{"compound": "Ca2Bi2TeSe3Br2", "space_group": "Cm", "method": "PET-OMat-S+D3(BJ) (machine-learned potential)", "unit-cell volume [Å³]": 615.8, "number of atoms in the cell": 20}
{"compound": "rhombohedral AgYSe₂", "space_group": "R3̄m, no. 166", "method": "r²SCAN", "unit-cell volume (hexagonal axes, 12 atoms) [Å³]": 289.9}